Simulation summary

Calculations on K2HfWO6 (Fm-3m) with DFT (r2SCAN) yield a mean phonon thermal conductivity κph at a temperature of 300 K of 11.80 W/(m·K) and an isotopically pure lattice thermal conductivity κ_pure at 300 K, averaged over x, y and z of 11.93 W/(m·K).